{"compound": "C22H16Cl2CuN8O8", "space_group": "P-1", "method": "r²SCAN+rVV10", "conventional cell volume (57 atoms) [Å³]": 578.6}
{"compound": "Li2SbBiO6", "space_group": "R3", "method": "r²SCAN+rVV10", "volume of the unit cell (hexagonal axes, Z = 3) [Å³]": 349.2}
{"compound": "gold(II) fluoride", "space_group": "Pbca", "method": "rVV10", "unit cell volume [Å³]": 189.4, "number of atoms in the cell": 12}
{"compound": "ScRh2Sb (scandium rhodium antimonide)", "space_group": "Fm-3m", "method": "DFT (r2SCAN)", "unit cell volume [Å³]": 264.3, "number of atoms in the cell": 16}
{"compound": "Sn3Ge7 (tin germanide)", "space_group": "R3m", "method": "DFT (r2SCAN)", "cell volume (hexagonal axes) [Å³]": 795.4, "number of atoms in the cell": 30, "volume per atom [Å³]": 26.51}
{"compound": "Ti3MoRu2 intermetallic", "space_group": "P4/mmm", "method": "hybrid DFT (HSE06)", "unit cell volume [Å³]": 88.07, "number of atoms in the cell": 6, "volume per atom [Å³]": 14.68}
{"compound": "diamond cubic elemental silicon", "space_group": "Fd-3m", "method": "DFT (r2SCAN)", "unit cell volume (8 atoms) [Å³]": 161.4, "volume per atom [Å³]": 20.17}
{"compound": "Sn3S4", "space_group": "R-3m", "method": "r²SCAN+rVV10", "unit-cell volume (hexagonal axes, Z = 3) [Å³]": 493.1}
{"compound": "Hf2Nb2Fe4Ge3Si4", "space_group": "I4/mmm", "method": "DFT (r2SCAN)", "volume of the conventional unit cell (Z = 4) [Å³]": 851.4}
{"compound": "AuBa2O2F", "space_group": "R-3m", "method": "DFT (PBEsol)", "unit-cell volume (hexagonal axes, 18 atoms) [Å³]": 393.8}
{"compound": "GeScBiTe4", "space_group": "I-4m2", "method": "vdW-DF3-opt1", "unit cell volume [Å³]": 435.0, "number of atoms in the cell": 14}
{"compound": "AgSbO3", "space_group": "Fd-3m", "method": "vdW-DF2", "volume of the conventional unit cell (Z = 16) [Å³]": 1199}
{"compound": "magnesium telluride", "space_group": "P42/mnm", "method": "DFT (PBEsol)", "unit cell volume [Å³]": 279.0, "number of formula units Z": 4, "volume per atom [Å³]": 34.87}
{"compound": "BeMgSiC2", "space_group": "P3m1", "method": "DFT (r2SCAN)", "cell volume V (5 atoms) [Å³]": 47.40}
{"compound": "Mn5Co3 intermetallic", "space_group": "Im-3m", "method": "DFT (PBEsol)", "remark": "doubtful", "cell volume [Å³]": 178.4, "number of formula units Z": 2}
{"compound": "LaPdCuGa intermetallic", "space_group": "R3m", "method": "DFT (r2SCAN)", "conventional cell volume (hexagonal axes) [Å³]": 243.2, "number of atoms in the cell": 12}
{"compound": "CsCl-type ZnTi", "method": "DFT (PBE)", "cell volume [Å³]": 31.17, "number of formula units Z": 1, "volume per atom [Å³]": 15.58}
{"compound": "rutile nickelous fluoride", "method": "DFT (PBE)", "unit-cell volume (Z = 2) [Å³]": 69.18}
{"compound": "TaPbSe2 (tantalum lead selenide)", "space_group": "P-6m2", "method": "PET-MAD-S 1.6 (machine-learned potential)", "cell volume V (4 atoms) [Å³]": 99.17}
{"compound": "TaW3O14N", "space_group": "C2", "method": "r²SCAN+U", "unit cell volume [Å³]": 554.0, "number of formula units Z": 2, "volume per atom [Å³]": 14.58}
{"compound": "InCuTeS", "space_group": "I212121", "method": "r²SCAN+rVV10", "volume of the conventional unit cell (Z = 4) [Å³]": 402.4}
{"compound": "cadmoselite (cadmium(II) selenide)", "method": "optB86b-vdW", "unit cell volume (4 atoms) [Å³]": 116.1}
{"compound": "lead(II) tellurite", "space_group": "P41", "method": "DFT (r2SCAN)", "conventional cell volume [Å³]": 345.2, "number of formula units Z": 4}
{"compound": "YCu4Be", "space_group": "P-6m2", "method": "DFT (r2SCAN)", "conventional cell volume (Z = 1) [Å³]": 84.12, "volume per atom [Å³]": 14.02}